crystal & symmetry & functional & result \\
\hline
Ta$_3$HgN & Cmcm & DFT (r2SCAN) & volume of the conventional unit cell 311.3 Å³; number of atoms in the cell 20; volume per atom 15.57 Å³ \\
ordered Ta$_{0.5}$Nb$_{0.5}$N & P3m1 & vdW-DF-C09 & volume of the conventional unit cell (4 atoms) 51.61 Å³ \\